1. Al2FeB2 (P4/mbm): optB86b-vdW total magnetic moment per formula unit 0.10 μB